DFT results

compound & space group & experiment & method & result \\
\hline
Cs4BiCu6SbF22 & Pm & - & r2SCAN+U & G 14 GPa; Young's modulus 36 GPa \\
MgHfZn4 & P6/mmm & - & DFT (r2SCAN) & G 54.1 GPa; Young's modulus 133 GPa; Poisson coefficient 0.23; ρ 7.77 g/cm³; bulk modulus 80.6 GPa; Ranganathan–Ostoja-Starzewski anisotropy index 0.96 \\
Sr2Cu2Si & C2/c & - & DFT (r2SCAN) & G 22.9 GPa; Young's modulus 58.5 GPa; Poisson coefficient 0.28; ρ 4.82 g/cm³; bulk modulus 42.2 GPa; Ranganathan–Ostoja-Starzewski anisotropy index 0.98 \\
calcium borohydride & P42/m & Ca(BH4)2 (phase not stated): density = 1.069 g/cm³ & DFT (r2SCAN) & G 11.4 GPa; Young's modulus 28.7 GPa; Poisson coefficient 0.26; ρ 1.19 g/cm³; bulk modulus 19.1 GPa; Ranganathan–Ostoja-Starzewski anisotropy index 1.1 \\
AuZr4S8 & F-43m & - & DFT (r2SCAN) & G 24.8 GPa; Young's modulus 66.0 GPa; Poisson coefficient 0.33; ρ 4.57 g/cm³; bulk modulus 65.8 GPa; Ranganathan–Ostoja-Starzewski anisotropy index 0.55 \\
CuCrO4 & P-1 & - & r2SCAN+U+rVV10 & G 23 GPa; Young's modulus 58 GPa \\
SbAs3 & R3m & - & r2SCAN+rVV10 & G 28.9 GPa; Young's modulus 71.2 GPa; Poisson coefficient 0.23; ρ 6.03 g/cm³; bulk modulus 34.6 GPa; Ranganathan–Ostoja-Starzewski anisotropy index 3.8 \\
Hf2Ni3Au & P4mm & - & DFT (r2SCAN) & G 62.0 GPa; Young's modulus 166 GPa; Poisson coefficient 0.34; ρ 13.4 g/cm³; bulk modulus 172 GPa; Ranganathan–Ostoja-Starzewski anisotropy index 0.76 \\